Calculated properties

We ran DFT (r2SCAN) on half-Heusler MnPdTe and found that its Mn 3d orbital occupancy per atom is 5.4, its occupied Mn 3d band centre relative to EF is -4.06 eV, its Pd 4d orbital occupancy per atom is 9.4, its occupied Pd 4d band centre relative to EF is -3.96 eV, its Te 5s orbital occupancy per atom is 1.8 and its occupied Te 5s band centre relative to EF is -12.83 eV.

When Ba2Zn3InGe4 in P-4m2 is calculated with DFT (r2SCAN), the In 5p orbital occupancy per atom is 2.2, the occupied In 5p band centre relative to EF is -4.55 eV, the Ge 4s orbital occupancy per atom is 1.7, the occupied Ge 4s band centre relative to EF is -8.35 eV, the Ge 4p orbital occupancy per atom is 3.6 and the occupied Ge 4p band centre relative to EF is -2.66 eV.

When cubic Ba6Bi2NS in Fm-3m, no. 225 is calculated with r2SCAN+rVV10, the N 2p orbital occupancy per atom is 4.8, the occupied N 2p band centre relative to EF is -2.33 eV, the S 3p orbital occupancy per atom is 5.3 and the occupied S 3p band centre relative to EF is -4.30 eV.

We ran DFT (r2SCAN) on orthorhombic HfTi2Sn in Cmcm, no. 63 and found that its Hf 5d orbital occupancy per atom is 3.1, its occupied Hf 5d band centre relative to EF is -1.78 eV, its Ti 3d orbital occupancy per atom is 2.9, its occupied Ti 3d band centre relative to EF is -1.29 eV, its Sn 5s orbital occupancy per atom is 1.3 and its occupied Sn 5s band centre relative to EF is -8.12 eV.

When monoclinic K2Na2IrO4 in P2_1/c, no. 14 is calculated with DFT (r2SCAN), the K 3p orbital occupancy per atom is 5.9, the mean energy of the filled potassium 3p states measured from the valence band edge is -13.67 eV, the Ir 5d orbital occupancy per atom is 6.6, the mean energy of the filled iridium 5d states measured from the valence band edge is -3.71 eV, the O 2p orbital occupancy per atom is 5.1 and the mean energy of the filled oxygen 2p states measured from the valence band edge is -2.89 eV.

We ran DFT (r2SCAN) on monoclinic Sr2Pd6GaSn in C2/m, no. 12 and found that its Sn 5s orbital occupancy per atom is 1.4, its occupied Sn 5s band centre relative to EF is -8.02 eV, its Sn 5p orbital occupancy per atom is 2.9 and its occupied Sn 5p band centre relative to EF is -3.02 eV.

When K4H2S in I41/amd is calculated with r2SCAN+rVV10, the K 3p orbital occupancy per atom is 6.0, the mean energy of the filled potassium 3p states measured from the valence band edge is -13.14 eV, the H 1s orbital occupancy per atom is 1.6, the mean energy of the filled hydrogen 1s states measured from the valence band edge is -0.64 eV, the S 3p orbital occupancy per atom is 5.4 and the mean energy of the filled sulfur 3p states measured from the valence band edge is -0.14 eV.

We ran DFT (r2SCAN) on orthorhombic K2HgSn in Cmcm, no. 63 and found that its Sn 5p orbital occupancy per atom is 3.8 and its mean energy of the filled tin 5p states measured from the valence band edge is -1.26 eV.